Calculated properties

Formula & Space group & Method & Remark & Result \\
\hline
ZrNi2Be2Si & P-62m & r2SCAN & - & magnetic moment 0.00 μB/formula unit \\
V15AgC8 & Cm & r2SCAN & - & total spin moment 0.00 μB/formula unit \\
triclinic CoBiYS$_5$ & P$\bar{1}$, triclinic & r²SCAN+rVV10 & the magnetic order is undecided & total magnetization 1.00 μB per formula unit \\
cubic In$_{26}$BN$_{27}$ & F$\bar{4}$3m, cubic & r²SCANh & - & magnetic moment 0.00 μB per formula unit \\
cubic Pt$_4$Co$_3$Fe$_9$ & Pm$\bar{3}$m, cubic & r2SCAN & - & net magnetic moment 35.76 μB/formula unit \\
BiCuOI2 & P4/nmm & r²SCAN+rVV10 & - & net moment per formula unit 0.00 μB \\
orthorhombic TaLu$_3$O$_7$ & C222$_1$, orthorhombic & r²SCANh & - & net magnetic moment 0.00 μB/formula unit \\
orthorhombic NiPdIrFe & Pmmm, orthorhombic & PBE & another spin order may be lower & total spin moment 4.84 μB per formula unit \\
YbSO4 & Cmcm & r²SCAN+rVV10 & - & magnetic moment 0.00 μB per formula unit \\
orthorhombic GaY$_3$O & Pnma, orthorhombic & r2SCAN & - & total magnetic moment per formula unit 1.97 μB \\
orthorhombic CoBaH$_7$ & Imm2, orthorhombic & r2SCAN & - & total magnetic moment 0.00 μB/formula unit \\
tetragonal PbGd & P4/mmm, tetragonal & r2SCAN & - & total spin moment 0.00 μB/formula unit \\
tetragonal MgFe$_2$Y$_3$ & P4/mmm, tetragonal & PBEsol & doubtful; another spin order may be lower & magnetic moment 2.51 μB per formula unit \\
tetragonal ZnCu$_3$O$_4$ & P$\bar{4}$m2, tetragonal & r2SCAN & - & magnetic moment 0.00 μB per formula unit \\
tetragonal Ir$_4$SrB$_4$ & P4$_2$/n, tetragonal & PBE & - & magnetic moment 0.00 μB/formula unit \\
orthorhombic AlPdAg$_2$ & Pmma, orthorhombic & r2SCAN & - & net magnetic moment 0.00 μB/formula unit \\
NaIrF5 & C2/c & r2SCAN & the magnetic order is undecided & magnetic moment 0.00 μB/formula unit \\
monoclinic Sn$_2$AlCu & C2/m, monoclinic & r2SCAN & - & total spin moment 0.00 μB/formula unit \\
Gd7YV8F48 & Fm-3m & r²SCAN+U & the magnetic order is undecided & total magnetic moment per formula unit 33.00 μB \\
orthorhombic AlPdTm & Pnma, orthorhombic & r2SCAN & 4f moments left out & net moment 0.00 μB/formula unit \\
Ta2Co3Si & R-3m & r2SCAN & the magnetic order is undecided & net moment m per formula unit 1.16 μ_B \\
Fe5Ga2Si & I4/mmm & r2SCAN & - & magnetic moment 0.00 μB per formula unit \\
orthorhombic VO$_2$ & Cmcm, orthorhombic & optB88-vdW & other calculations of this phase find no net moment & total magnetic moment 1.00 μB/formula unit \\
tetragonal TiBaLi$_2$Te$_4$ & I$\bar{4}$2m, tetragonal & r2SCAN & - & net magnetic moment 0.00 μB/formula unit \\